DFT results

formula, symmetry, case, theory, result
Ba2GeSe4, P21/m, -, r²SCAN+rVV10, S_vib at 50 K 57.4 J/(mol K); S_vib at 100 K 133.7 J/(mol K); S_vib at 200 K 236.6 J/(mol K); S_vib at 298 K 302.4 J/(mol K); S_vib at 600 K 422.1 J/(mol K); S_vib at 1000 K 511.0 J/(mol K)
ordered Ta0.5Nb0.5Pd3, "P-6m2, No. 187", -, PBEsol+DMFT, Sommerfeld constant 4.864 mJ/(mol K²)
BaCaAlF7, P2/c, -, r2SCAN, S_vib at 50 K 19 J/(mol K); S_vib at 100 K 65 J/(mol K); S_vib at 200 K 160 J/(mol K); S_vib at 298 K 236 J/(mol K); S_vib at 600 K 393 J/(mol K); S_vib at 1000 K 517 J/(mol K)
B2BaIrRh (100), "I-4m2, No. 119", film thickness 3.9 Å, PBEsol+DMFT, Sommerfeld constant 9.545 mJ/(mol K²)
Ag2BaO7Ta2, "I4/mmm, No. 139", -, r2SCAN, heat capacity Cv at 50 K 66 J/(mol K); heat capacity Cv at 100 K 132 J/(mol K); heat capacity Cv at 200 K 211 J/(mol K); heat capacity Cv at 298 K 247 J/(mol K); heat capacity Cv at 600 K 283 J/(mol K); heat capacity Cv at 1000 K 293 J/(mol K)
BiRuSe, "P21/c, No. 14", -, PET-OMAD-S (machine-learned potential), frequency of the lowest Γ-point optical mode (negative values denote imaginary frequencies) 68.90 1/cm; mean coefficient of linear thermal expansion at T = 300 K 9.191 ppm/K; thermodynamic Grüneisen parameter γth at 300 K 1.654; Cp at 300 K 71.64 J/(mol K); S_298.15 101.97 J/(mol K)
Hf3SnCN, P-3m1, -, r2SCAN, energy above the hull (EAH) 54 meV atom⁻¹; cohesive energy per atom 6.93 eV/atom; density of states at the Fermi energy 0.19 per eV per atom; unrenormalised electronic heat capacity coefficient 2.70 mJ/(mol K²); calculated density 12.34 g/cm³; formation energy with SOC -1.139 eV/atom
Au2SbTe, "R-3m, No. 166", -, r2SCAN, energy above the hull (EAH) 76 meV atom⁻¹; cohesive energy per atom 2.94 eV/atom; density of states at the Fermi energy 0.51 per eV per atom; unrenormalised electronic heat capacity coefficient 4.84 mJ/(mol K²); calculated density 11.32 g/cm³; formation energy with SOC -0.025 eV/atom